carbon dioxide (P4₂/mnm) was studied in r2SCAN+D3(BJ)-ATM, where its cell volume (6 atoms) equals 54.08 Å³.

Within HSE, InGaPAs (Pmm2) is found to have a cell volume of 96.86 Å³ and a number of atoms in the cell of 4.